Computed values

* Au$_2$SrSiSe$_4$ (space group I222): r²SCAN+rVV10 cell volume 414.4 Å³, number of formula units Z 2
* NiAgBaP$_2$ (space group I$\bar{4}$m2): GGA-PBEsol conventional cell volume 194.6 Å³, number of formula units Z 2, volume per atom 19.46 Å³
* SrInIO6 (space group P-31c): r²SCAN volume of the conventional unit cell (18 atoms) 266.0 Å³
* Ni$_2$Ru$_4$Lu$_5$La (space group I4/mmm): r²SCAN+rVV10 cell volume V (Z = 2) 440.2 Å³
* tetragonal TmMn₂Ge₂ (thulium manganese germanide) (space group I4/mmm): MACE-MPA-0 (machine-learned potential) unit-cell volume (Z = 2) 165.8 Å³
* PtLaZn (space group P4/nmm): rVV10 cell volume V (6 atoms) 137.7 Å³, volume per atom 22.95 Å³
* Ir4Zn5 (space group I4/mmm): r²SCAN unit cell volume (Z = 2) 251.6 Å³
* ordered PtGe$_{0.5}$Si$_{0.5}$ (space group Cm): LDA cell volume V 488.4 Å³, number of atoms in the cell 32